Calculated properties

A (100) slab of lithium zirconate (Cmmm, orthorhombic) (4.2 Å thick layer) was studied in HSE06 hybrid DFT, where its surface formation energy equals 0.74 J m⁻².
Ba2RhTaO6 (P63/mmc, hexagonal) (at 600 kelvin) was studied in r2SCAN meta-GGA, where its cubic anharmonic force as a percentage of the harmonic force at classical thermal displacements equals 20, its percent of heat-carrying phonon scattering due to four-phonon processes equals 11 and its off-diagonal contribution to lattice thermal conductivity in percent equals 24.
Within r2SCAN+rVV10 with HSE06 band edges, Ba replacing K in potassium hexaiodotellurate (P21/c, monoclinic) (remark: further charges may be stable) is found to have a transition level ε(0/+) measured from the VBM of 1.40 eV and a transition level ε(0/+) measured down from the CBM of 0.77 eV.
Rb2ZrAs2 (P-4m2, tetragonal) was studied in r2SCAN+rVV10, where its lowest zone-center optical phonon frequency equals 64 cm^-1 and its top of the phonon spectrum at Γ with the LO–TO correction applied equals 262 cm^-1.
Within r2SCAN meta-GGA, MgPtAu2O4 (P2/m, monoclinic) is found to have a stiffness matrix element C46 of -3.0 GPa.
Within r2SCAN+rVV10, non-crystalline (Al2O3)0.66(Ta2O5)0.226(TiO2)0.113 (remark: a learned potential made the glass) is found to have a mean Born charge of Al of 3.00 e, a mean Born charge of O of -2.05 e, a mean Born charge of Ta of 5.30 e and a mean Born charge of Ti of 4.16 e.
Ag2GaAlTe4 (I-4) was studied in full matrix elements in PBEsol, on HSE06's bands, where its electron mobility μ_e (full matrix elements) equals 1700 cm² V⁻¹ s⁻¹.
PtRhF6 (P-1, triclinic) (at 600 kelvin) was studied in r2SCAN meta-GGA, where its lattice thermal conductivity equals 5.0 W/m-K, its κ_lat without phonon-isotope scattering equals 5.0 W/m-K, its lattice thermal conductivity of a polycrystal with 100 nm grains equals 4.3 W/m-K, its thermal diffusivity α (lattice only) equals 1.6 mm²/s, its isochoric heat capacity Cv equals 3.16 MJ/(m³ K) and its heat-capacity-weighted anharmonic phonon linewidth as a percentage of frequency equals 5.5.